First-principles data

## Ag9AlS6 (P1, triclinic)
DFT (r2SCAN) results
elastic constant (C24): 2.9 GPa
elastic constant (C25): -0.9 GPa
elastic constant (C26): 6.1 GPa
elastic constant (C34): -0.6 GPa
elastic constant (C35): 2.5 GPa
elastic constant (C36): 0.2 GPa

## AlTa2Te4 (P21/c)
r2SCAN+rVV10 results
elastic constant (C46): 2.0 GPa

## TlFe2S3 (P21/m, monoclinic)
DFT (r2SCAN) results
elastic constant (C11): 26.8 GPa
elastic constant (C12): 10.9 GPa
elastic constant (C13): 10.3 GPa
elastic constant (C22): 77.5 GPa
elastic constant (C23): 9.7 GPa
elastic constant (C33): 26.6 GPa

## Tb2O3 (C2/m)
DFT (r2SCAN) results
elastic constant (C11): 201 GPa
elastic constant (C12): 135 GPa
elastic constant (C13): 90.0 GPa
elastic constant (C22): 279 GPa
elastic constant (C23): 102 GPa
elastic constant (C33): 309 GPa

## Ni5GeSe2 (I4/mmm, tetragonal)
r2SCAN+rVV10 results
elastic constant (C11): 176 GPa
elastic constant (C12): 42.2 GPa
elastic constant (C13): 30.3 GPa
elastic constant (C33): 66.6 GPa
elastic constant (C44): 31.8 GPa
elastic constant (C66): 73.0 GPa

## Pd8In2Bi (P4/mmm, tetragonal)
DFT (r2SCAN) results
elastic constant (C11): 182 GPa
elastic constant (C12): 117 GPa
elastic constant (C13): 129 GPa
elastic constant (C33): 185 GPa
elastic constant (C44): 67.8 GPa
elastic constant (C66): 62.0 GPa

## Mg3In3Sn2 (Pmmm, orthorhombic)
DFT (r2SCAN) results
elastic constant (C44): 11.0 GPa
elastic constant (C55): 0.5 GPa
elastic constant (C66): 12.5 GPa

## Na4CoTeO6 (P2/c)
r2SCAN+U results
elastic constant (C44): 53.3 GPa
elastic constant (C55): 53.6 GPa
elastic constant (C66): 37.5 GPa
elastic constant (C15): 11.1 GPa
elastic constant (C25): -13.7 GPa
elastic constant (C35): -6.3 GPa

## NaVO2 (C2/m, monoclinic)
r2SCAN+U results
elastic constant (C46): 14.3 GPa

## NiRhIr6 (P4/mmm, tetragonal)
DFT (r2SCAN) results
elastic constant (C11): 538 GPa
elastic constant (C12): 238 GPa
elastic constant (C13): 237 GPa
elastic constant (C33): 534 GPa
elastic constant (C44): 229 GPa
elastic constant (C66): 228 GPa

## C2H10CeCl3O3 (P-1, triclinic)
r2SCAN+rVV10 results
elastic constant (C24): -1.3 GPa
elastic constant (C25): 2.7 GPa
elastic constant (C26): 6.0 GPa
elastic constant (C34): -4.1 GPa
elastic constant (C35): 0.2 GPa
elastic constant (C36): -1.1 GPa

## NiPtZn (Cm)
DFT (r2SCAN) results
elastic constant (C46): -0.6 GPa

## Au2InTe3 (Cc)
r2SCAN+rVV10 results
elastic constant (C11): 78.0 GPa
elastic constant (C12): 46.5 GPa
elastic constant (C13): 44.9 GPa
elastic constant (C22): 76.8 GPa
elastic constant (C23): 46.0 GPa
elastic constant (C33): 78.9 GPa

## Pt3Cu2 (R-3m, rhombohedral)
DFT (r2SCAN) results
elastic constant (C11): 387 GPa
elastic constant (C12): 170 GPa
elastic constant (C13): 156 GPa
elastic constant (C33): 328 GPa
elastic constant (C44): 52.5 GPa
elastic constant (C14): -18.6 GPa

## NbAsTe (Immm, orthorhombic)
DFT (r2SCAN) results
elastic constant (C44): 54.5 GPa
elastic constant (C55): 86.1 GPa
elastic constant (C66): 53.6 GPa

## RuCu2Zn5 (I4/mmm)
DFT (r2SCAN) results
elastic constant (C11): 187 GPa
elastic constant (C12): 115 GPa
elastic constant (C13): 134 GPa
elastic constant (C33): 173 GPa
elastic constant (C44): 102 GPa
elastic constant (C66): 78.6 GPa

## Pd4PtSn (Cmmm, orthorhombic)
DFT (r2SCAN) results
elastic constant (C11): 228 GPa
elastic constant (C12): 167 GPa
elastic constant (C13): 149 GPa
elastic constant (C22): 220 GPa
elastic constant (C23): 172 GPa
elastic constant (C33): 223 GPa

## HgCdS2 (P3m1, trigonal)
r2SCAN+rVV10 results
elastic constant (C11): 82.9 GPa
elastic constant (C12): 55.6 GPa
elastic constant (C13): 47.5 GPa
elastic constant (C33): 93.1 GPa
elastic constant (C44): 12.2 GPa
elastic constant (C14): 0.0 GPa

## Ba2CeTa2N6 (I4/mmm, tetragonal)
DFT (r2SCAN) results
elastic constant (C11): 261 GPa
elastic constant (C12): 135 GPa
elastic constant (C13): 73.9 GPa
elastic constant (C33): 170 GPa
elastic constant (C44): 45.1 GPa
elastic constant (C66): 142 GPa

## Hf2Ni2Zn3 (C2/m, monoclinic)
DFT (r2SCAN) results
elastic constant (C44): 103 GPa
elastic constant (C55): 71.4 GPa
elastic constant (C66): 57.3 GPa
elastic constant (C15): -10.0 GPa
elastic constant (C25): -3.8 GPa
elastic constant (C35): 20.8 GPa

## chalcopyrite LiGaTe2
r2SCAN+rVV10 results
elastic constant (C11): 44.3 GPa
elastic constant (C12): 20.6 GPa
elastic constant (C13): 27.7 GPa
elastic constant (C33): 44.2 GPa
elastic constant (C44): 21.9 GPa
elastic constant (C66): 15.2 GPa

## Sr5Al5Sb (P-6m2, hexagonal)
DFT (r2SCAN) results
elastic constant (C11): 71.9 GPa
elastic constant (C12): 23.8 GPa
elastic constant (C13): 17.3 GPa
elastic constant (C33): 78.8 GPa
elastic constant (C44): 20.8 GPa

## Nb2Te3 (P21/m, monoclinic)
DFT (r2SCAN) results
elastic constant (C11): 67.8 GPa
elastic constant (C12): 25.5 GPa
elastic constant (C13): 27.8 GPa
elastic constant (C22): 113 GPa
elastic constant (C23): 42.3 GPa
elastic constant (C33): 107 GPa

## Ca2YZn9 (R-3m)
DFT (r2SCAN) results
elastic constant (C11): 119 GPa
elastic constant (C12): 47.2 GPa
elastic constant (C13): 41.7 GPa
elastic constant (C33): 133 GPa
elastic constant (C44): 42.7 GPa
elastic constant (C14): 0.7 GPa